Calculated properties

barium calcium zinc nitride BaCaZnN2 (I4mm, no. 107) by HISS => unit cell volume 196.6 Å³, number of atoms in the cell 10
Na2Li2SeS3 (P3m1, no. 156) by PBE+D3 => unit cell volume (8 atoms) 159.4 Å³, volume per atom 19.93 Å³
NbWMn4 (P-3m1) by hybrid DFT (HSE06) => unit cell volume 147.6 Å³, number of formula units Z 2, volume per atom 12.30 Å³
yttrium aluminum nitride Y3AlN4 (R-3m, no. 166) by MACE-MPA-0 (machine-learned potential) => unit cell volume (hexagonal axes) 315.8 Å³, number of atoms in the cell 24, volume per atom 13.16 Å³
MgZr2Sn intermetallic (I4/mmm, no. 139) by MACE-MPA-0 (machine-learned potential) => unit cell volume 173.4 Å³, number of formula units Z 2, volume per atom 21.67 Å³
lead zirconium tin oxide Pb2ZrSnO6 (R3m, no. 160) by DFT (LDA) => unit cell volume (hexagonal axes, Z = 3) 414.5 Å³, volume per atom 13.82 Å³
MnPd2Co3 intermetallic (C2/m, no. 12) by hybrid DFT (HSE06) => unit cell volume (12 atoms) 167.7 Å³
AgCuAl2 intermetallic (P-6m2, no. 187) by EAM (force field) (remark: doubtful: it relaxed to a cell whose proportions differ from the given one's by over 8%) => unit cell volume 62.43 Å³, number of formula units Z 1
indium titanium zinc nitride In2TiZnN (P4/mmm, no. 123) by PET-OMat-S (machine-learned potential) => unit cell volume (5 atoms) 91.88 Å³
YNbNi intermetallic (Pmmn, no. 59) by DFT (r2SCAN) => unit cell volume 116.5 Å³, number of formula units Z 2, volume per atom 19.41 Å³
NiCu6Al intermetallic (P4/mmm, no. 123) by r2SCAN+rVV10 => unit cell volume (Z = 1) 91.53 Å³
Co2NiSn2S2 (C2/m) by DFT (PBEsol) => unit cell volume 212.6 Å³, number of atoms in the cell 14
Ga2Si2O7 (C2/c, no. 15) by r2SCAN+rVV10 => unit cell volume 479.6 Å³, number of formula units Z 4
ScSbS3 (R3c, no. 161) by DFT (LDA) => unit cell volume (hexagonal axes) 667.1 Å³, number of atoms in the cell 30
sodium lithium gallium iodide Na2LiGaI4 (P2/m, no. 10) by r2SCAN+rVV10 => unit cell volume (Z = 1) 256.5 Å³, volume per atom 32.06 Å³
lutetium cobalt boride LuCoB2 (Pnma, no. 62) by DFT (PBE) => unit cell volume 175.0 Å³, number of formula units Z 4
V3Co6ZnGa2 intermetallic (Immm, no. 71) by PET-OMat-S (machine-learned potential) => unit cell volume 285.0 Å³, number of atoms in the cell 24
CsInB2N2 (P-6m2, no. 187) by r2SCAN+rVV10 => unit cell volume 571.9 Å³, number of formula units Z 4
CaMn2Sb2 (P21/m) by DFT (r2SCAN) (remark: doubtful: it relaxed to a cell whose proportions differ from the given one's by over 8%) => unit cell volume (10 atoms) 244.3 Å³
BePt(CN)2 (R3m, no. 160) by DFT (r2SCAN) => unit cell volume (hexagonal axes) 190.8 Å³, number of formula units Z 3
LaAuGa3 intermetallic (I4mm, no. 107) by MACE-MPA-0 (machine-learned potential) => unit cell volume 211.6 Å³, number of formula units Z 2, volume per atom 21.16 Å³
Ca6SeS5 (C2/m) by DFT (r2SCAN) => unit cell volume 566.4 Å³, number of atoms in the cell 24, volume per atom 23.60 Å³
SiGe (Cm) by CHGNet 0.3.0 (machine-learned potential) => unit cell volume 529.5 Å³, number of formula units Z 12, volume per atom 22.06 Å³
scandium tungsten nitride ScWN3 (R3c, no. 161) by hybrid DFT (HSE06) => unit cell volume (hexagonal axes, 30 atoms) 344.1 Å³